DFT results

HSE06 run on Be4CCaN2 (Amm2) finished: theoretical band gap = 2.4 eV